r2SCAN+U predicts that PbNp(PO4)2 (R-3) has a nearest neighbours (P–O) of 1.51 Å, a nearest neighbours (Np–O) of 2.26 Å and a nearest neighbours (Pb–O) of 2.88 Å. r2SCAN+rVV10 predicts that triclinic CdH<sub>10</sub>C<sub>8</sub>O<sub>12</sub> (P-1) has a nearest neighbours (H–O) of 0.98 Å, a nearest neighbours (C–O) of 1.24 Å and a nearest neighbours (Cd–O) of 2.24 Å. r2SCAN gives tetragonal Os<sub>2</sub>NdLaP<sub>2</sub>O<sub>2</sub> (P4mm) a nearest neighbours (Nd–O) of 2.34 Å, a nearest neighbours (Os–P) of 2.34 Å and a nearest neighbours (La–O) of 2.36 Å. r2SCAN+U+rVV10 predicts that triclinic Co<sub>3</sub>TeI<sub>7</sub> (P1) has a nearest neighbours (Co–I) of 2.62 Å, a nearest neighbours (Co–Te) of 2.67 Å and a nearest neighbours (Te–I) of 2.73 Å. r2SCAN gives cubic K<sub>2</sub>NaIrF<sub>6</sub> (potassium sodium iridium fluoride) (Fm-3m) a nearest neighbours (Ir–F) of 2.01 Å, a nearest neighbours (Na–F) of 2.18 Å and a nearest neighbours (K–F) of 2.96 Å. r2SCAN predicts that CaGeO<sub>3</sub> perovskite (Pnma) has a nearest neighbours (Ge–O) of 1.90 Å and a nearest neighbours (Ca–O) of 2.32 Å. r2SCAN gives cubic CuZr<sub>4</sub>Se<sub>8</sub> (copper zirconium selenide) (F-43m) a nearest neighbours (Cu–Se) of 2.39 Å and a nearest neighbours (Zr–Se) of 2.68 Å. r2SCAN gives monoclinic MoGd<sub>2</sub>O<sub>6</sub> a nearest neighbours (Mo–O) of 1.79 Å and a nearest neighbours (Gd–O) of 2.20 Å. r2SCAN gives Ca2PdRuO6 (C2/m) a nearest neighbours (Ru–O) of 1.95 Å, a nearest neighbours (Pd–O) of 2.06 Å and a nearest neighbours (Ca–O) of 2.27 Å. r2SCAN gives Mg23Ga6 (Fm-3m) a nearest neighbours (Mg–Ga) of 2.70 Å and a nearest neighbours (Mg–Mg) of 2.98 Å. r2SCAN predicts that monoclinic Na<sub>2</sub>BiPuS<sub>4</sub> (sodium bismuth plutonium sulfide) (P2/m) has a nearest neighbours (Pu–S) of 2.81 Å, a nearest neighbours (Bi–S) of 2.83 Å and a nearest neighbours (Na–S) of 2.93 Å. r2SCAN gives monoclinic Sc<sub>2</sub>W<sub>4</sub>Zn<sub>3</sub>C<sub>3</sub> (scandium tungsten zinc carbide) (C2/c) a nearest neighbours (W–C) of 2.06 Å, a nearest neighbours (Sc–C) of 2.31 Å and a nearest neighbours (Zn–Zn) of 2.66 Å. r2SCAN predicts that triclinic SnPO<sub>5</sub>H (P-1) has a nearest neighbours (H–O) of 0.98 Å, a nearest neighbours (P–O) of 1.53 Å and a nearest neighbours (Sn–O) of 2.02 Å. r2SCAN+U predicts that FrWF6 (C2/c) has a nearest neighbours (W–F) of 1.89 Å and a nearest neighbours (Fr–F) of 3.15 Å. r2SCAN predicts that hexagonal Ti<sub>2</sub>CSb (P6<sub>3</sub>/mmc) has a nearest neighbours (Ti–C) of 2.16 Å and a nearest neighbours (Ti–Sb) of 2.89 Å. r2SCAN predicts that cubic RhPdCuGa intermetallic (F-43m) has a nearest neighbours (Pd–Cu) of 2.59 Å, a nearest neighbours (Rh–Cu) of 2.59 Å and a nearest neighbours (Rh–Ga) of 2.59 Å. r2SCAN predicts that NaTl₂TmF₆ (C2/m, No. 12) has a nearest neighbours (Tm–F) of 2.13 Å, a nearest neighbours (Na–F) of 2.27 Å and a nearest neighbours (Tl–F) of 2.84 Å. r2SCAN predicts that hexagonal Sr<sub>2</sub>FeGa<sub>3</sub> intermetallic (P6<sub>3</sub>/mmc) has a nearest neighbours (Fe–Ga) of 2.60 Å and a nearest neighbours (Sr–Ga) of 3.20 Å. r2SCAN predicts that CuNpF₆ (I4/m, No. 87) has a nearest neighbours (Cu–F) of 1.92 Å and a nearest neighbours (Np–F) of 2.12 Å. r2SCAN gives Ru2HfSn (P4/mmm) a nearest neighbours (Ru–Hf) of 2.77 Å and a nearest neighbours (Ru–Sn) of 2.77 Å. r2SCAN predicts that orthorhombic HoNaSiO<sub>4</sub> (Pnma) has a nearest neighbours (Si–O) of 1.61 Å, a nearest neighbours (Ho–O) of 2.20 Å and a nearest neighbours (Na–O) of 2.37 Å. r2SCAN+rVV10 predicts that triclinic C<sub>10</sub>H<sub>7</sub>BrN<sub>2</sub>O<sub>2</sub> (P-1) has a nearest neighbours (H–N) of 1.03 Å, a nearest neighbours (C–H) of 1.08 Å, a nearest neighbours (C–O) of 1.21 Å, a nearest neighbours (C–N) of 1.29 Å, a nearest neighbours (C–C) of 1.35 Å and a nearest neighbours (C–Br) of 1.90 Å. r2SCAN+rVV10 gives monoclinic C<sub>9</sub>H<sub>8</sub>N<sub>3</sub>O<sub>5</sub>SV (P2<sub>1</sub>/m) a nearest neighbours (O–H) of 0.99 Å, a nearest neighbours (C–H) of 1.08 Å, a nearest neighbours (N–N) of 1.30 Å, a nearest neighbours (C–O) of 1.31 Å, a nearest neighbours (C–N) of 1.34 Å and a nearest neighbours (V–O) of 1.62 Å. r2SCAN predicts that tetragonal NbMnPt<sub>2</sub> intermetallic (P4/mmm) has a nearest neighbours (Nb–Mn) of 2.77 Å and a nearest neighbours (Pt–Pt) of 2.77 Å. r2SCAN+rVV10 gives tetragonal Mg<sub>2</sub>AgGeTe<sub>4</sub> (I-42m) a nearest neighbours (Ge–Te) of 2.75 Å, a nearest neighbours (Ag–Te) of 2.78 Å and a nearest neighbours (Mg–Te) of 2.78 Å. r2SCAN+rVV10 predicts that double perovskite AgCs₂AsBr₆ has a nearest neighbours (As–Br) of 2.65 Å, a nearest neighbours (Ag–Br) of 2.78 Å and a nearest neighbours (Cs–Br) of 3.84 Å. r2SCAN+rVV10 gives Rb₂BaSnSe₄ (I4̄2m, No. 121) a nearest neighbours (Sn–Se) of 2.57 Å, a nearest neighbours (Ba–Se) of 3.20 Å and a nearest neighbours (Rb–Se) of 3.35 Å. r2SCAN predicts that tetragonal ScCo<sub>2</sub>RuB (scandium cobalt ruthenium boride) (P4/mmm) has a nearest neighbours (Co–B) of 1.94 Å, a nearest neighbours (Ru–B) of 2.04 Å and a nearest neighbours (Sc–Ru) of 2.75 Å. r2SCAN+rVV10 predicts that rhombohedral Eu<sub>2</sub>SeAt<sub>2</sub> (R-3m) has a nearest neighbours (Eu–Se) of 3.09 Å and a nearest neighbours (Eu–At) of 3.30 Å. r2SCAN gives tetragonal Rh<sub>5</sub>AgIn<sub>4</sub> intermetallic (P4/mmm) a nearest neighbours (Rh–In) of 2.69 Å and a nearest neighbours (Rh–Ag) of 2.79 Å. r2SCAN predicts that Na3AgNp3S8 (R-3m) has a nearest neighbours (Np–S) of 2.68 Å, a nearest neighbours (Ag–S) of 2.81 Å and a nearest neighbours (Na–S) of 2.87 Å. r2SCAN+U gives CaFe2O4 (Pnma) a nearest neighbours (Fe–O) of 2.00 Å and a nearest neighbours (Ca–O) of 2.35 Å.